Simulation summary

BaCoIrP2 (I-4m2); r2SCAN; partial DOS of Ba 5d states at E_F per eV and Ba atom: 0.64; partial DOS of Co 3d states at E_F per eV and Co atom: 0.70; partial DOS of Ir 5d states at E_F per eV and Ir atom: 0.42; partial DOS of P 3p states at E_F per eV and P atom: 0.33
rubidium silver chromium fluoride Rb3Ag2CrF9 (P-3m1); r2SCAN+U; partial DOS of Ag 4d states at E_F per eV and Ag atom: 0.87; partial DOS of Cr 3d states at E_F per eV and Cr atom: 0.037; partial DOS of F 2p states at E_F per eV and F atom: 0.11
Ca-Pd-In compound Ca3Pd6In2 (Im-3m); r2SCAN; partial DOS of Ca 3d states at E_F per eV and Ca atom: 0.30; partial DOS of Pd 4d states at E_F per eV and Pd atom: 0.15; partial DOS of In 5s states at E_F per eV and In atom: 0.071; partial DOS of In 5p states at E_F per eV and In atom: 0.47
Sc-Zr-Pd compound ScZrPd (Cmcm); r2SCAN; partial DOS of Sc 3d states at E_F per eV and Sc atom: 0.58; partial DOS of Zr 4d states at E_F per eV and Zr atom: 1.11; partial DOS of Pd 4d states at E_F per eV and Pd atom: 0.14
Y-Ir-Cu compound Y6IrCu5 (Cmmm); r2SCAN; partial DOS of Y 4d states at E_F per eV and Y atom: 0.77; partial DOS of Ir 5d states at E_F per eV and Ir atom: 0.29; partial DOS of Cu 3d states at E_F per eV and Cu atom: 0.12
Pt-Zr-Ga compound Pt2ZrGa (Cmcm); r2SCAN; partial DOS of Pt 5d states at E_F per eV and Pt atom: 0.15; partial DOS of Zr 4d states at E_F per eV and Zr atom: 0.40; partial DOS of Ga 4s states at E_F per eV and Ga atom: 0.025; partial DOS of Ga 4p states at E_F per eV and Ga atom: 0.23
strontium palladium gold nitride Sr2PdAuN (P4/mmm); r2SCAN; partial DOS of Sr 4d states at E_F per eV and Sr atom: 0.36; partial DOS of Pd 4d states at E_F per eV and Pd atom: 0.47; partial DOS of Au 5d states at E_F per eV and Au atom: 0.016; partial DOS of N 2p states at E_F per eV and N atom: 0.53
Mg4Pd5Sn4 (R3m); r2SCAN; partial DOS of Pd 4d states at E_F per eV and Pd atom: 0.23; partial DOS of Sn 5s states at E_F per eV and Sn atom: 0.068; partial DOS of Sn 5p states at E_F per eV and Sn atom: 0.71
Pd-In-Sn compound Pd2InSn (Imma); r2SCAN; partial DOS of Pd 4d states at E_F per eV and Pd atom: 0.13; partial DOS of In 5s states at E_F per eV and In atom: 0.10; partial DOS of In 5p states at E_F per eV and In atom: 0.25; partial DOS of Sn 5s states at E_F per eV and Sn atom: 0.054; partial DOS of Sn 5p states at E_F per eV and Sn atom: 0.34
scandium vanadium iron boride Sc2VFe5B2 (P4/mbm); r2SCAN; partial DOS of Sc 3d states at E_F per eV and Sc atom: 0.44; partial DOS of V 3d states at E_F per eV and V atom: 0.37; partial DOS of Fe 3d states at E_F per eV and Fe atom: 0.76; partial DOS of B 2p states at E_F per eV and B atom: 0.11
Ca2RhIr3Ga4 (P-4m2); r2SCAN; partial DOS of Ca 3d states at E_F per eV and Ca atom: 0.14; partial DOS of Rh 4d states at E_F per eV and Rh atom: 0.32; partial DOS of Ir 5d states at E_F per eV and Ir atom: 0.36; partial DOS of Ga 4s states at E_F per eV and Ga atom: 0.051; partial DOS of Ga 4p states at E_F per eV and Ga atom: 0.27
Sr3InGaSn2 (Imm2); r2SCAN; partial DOS of Sr 4d states at E_F per eV and Sr atom: 0.33; partial DOS of In 5s states at E_F per eV and In atom: 0.045; partial DOS of In 5p states at E_F per eV and In atom: 0.21; partial DOS of Ga 4s states at E_F per eV and Ga atom: 0.045; partial DOS of Ga 4p states at E_F per eV and Ga atom: 0.23; partial DOS of Sn 5s states at E_F per eV and Sn atom: 0.003